{"compound": "Cs4BaPu3O12", "space_group": "R-3, rhombohedral", "method": "r2SCAN+U", "Pu-projected spin moment magnitude from a calculation with spin-orbit coupling [μB]": 1.73}
{"compound": "NbWCr4", "space_group": "F-43m", "method": "DFT (r2SCAN)", "cell volume per atom [Å³ per atom]": 13.3}
{"compound": "CaCuN", "space_group": "P4_2/mmc, tetragonal", "system": "O(N)", "method": "hybrid DFT (HSE06)", "remark": "further charges may be stable", "donor level (+/0) above Ev [eV]": 1.37, "donor level (+/0) below Ec [eV]": 0.01}
{"compound": "TbHo3S6", "space_group": "P2_1/m, monoclinic", "system": "Mg(Ho), Wyckoff position 2e (0.16, 0.25, 0.58), at the chemical potential limit most favorable to the defect", "method": "r2SCAN with HSE06 band edges", "remark": "further charges may be stable", "formation energy (EF = Eg/2) [eV]": 0.33}
{"compound": "Sc5SbSe4", "space_group": "R-3m, rhombohedral", "method": "DFT (r2SCAN)", "shear modulus G [GPa]": 46, "elastic modulus (E) [GPa]": 117}
{"compound": "Ir2Te3Se3(100) slab", "space_group": "Fdd2, orthorhombic", "method": "r2SCAN+rVV10", "surface energy [J/m^2]": 0.82}
{"compound": "In2(C2O4)(SeO3)2·4H2O", "space_group": "P-1", "system": "electrons", "method": "HSE06 with spin–orbit coupling", "remark": "The electrons are so heavy that they may hop rather than move in bands, which the calculation assumes", "Seebeck coefficient S at T = 900 K and doping concentration 1e+18 cm⁻³ [μV/K]": -748, "Seebeck coefficient S at T = 900 K and doping concentration 1e+19 cm⁻³ [μV/K]": -550, "Seebeck coefficient S at T = 900 K and doping concentration 1e+20 cm⁻³ [μV/K]": -350, "Seebeck coefficient S at T = 900 K and doping concentration 1e+21 cm⁻³ [μV/K]": -142}
{"compound": "BaGaAsF", "space_group": "P4/nmm, tetragonal", "method": "DFT (r2SCAN)", "unscreened free-carrier plasma energy ħω_p [eV]": 4.49, "lowest principal unscreened plasma frequency [eV]": 0.34, "lowest volume plasmon energy Ep [eV]": 8.10, "interband absorption edge [eV]": 1.08, "opaque-surface solar absorptance α_sol [%]": 58, "visible light transmission (VLT) through a 10 nm film [%]": 41}
{"compound": "Mg0.75Zn0.25SiN2", "space_group": "Pna21", "system": "random alloy", "method": "DFT (r2SCAN)", "cell volume per atom [Å³ per atom]": 10.5}
{"compound": "LaCuPO", "space_group": "P4/nmm, tetragonal", "method": "r2SCAN+rVV10", "net spin moment [μB per atom]": 0.00}
{"compound": "tetrachlorodiphosphine (P2Cl4)", "space_group": "P-1, triclinic", "system": "(120) facet", "method": "r2SCAN+rVV10", "remark": "perhaps lowered by a distortion", "surface energy [J/m^2]": 0.11}
{"compound": "EuGa2(SeO3)4", "space_group": "P2/m, monoclinic", "method": "hybrid DFT (HSE06)", "computed smallest direct gap [eV]": 2.29}
{"compound": "Mg4MnO5", "space_group": "C2/m", "method": "r2SCAN+U", "energy above the convex hull [meV per atom]": 16, "density [g/cm³]": 3.99}
{"compound": "KMnFeCl6", "space_group": "P312, trigonal", "method": "r2SCAN+U+rVV10", "computed E_gap [eV]": 1.59}
{"compound": "LiCoSO4F", "space_group": "P-1", "system": "Fe substituting for Co (site 1 of 2), 1 in 4", "method": "AM05", "net spin magnetic moment per cell [μB]": 13, "largest single-site spin moment (m_max) [μB]": 3.738}
{"compound": "Ba3SrZn2As2Sb2", "space_group": "Pm", "method": "hybrid DFT (HSE06)", "density [g/cm³]": 4.926, "average distance from each atom to its closest neighbor [Å]": 2.748, "lattice parameter along the a axis [Å]": 7.960, "lattice constant b [Å]": 4.594, "cell parameter along the c axis [Å]": 9.824, "β angle of the conventional unit cell [degrees]": 106.1}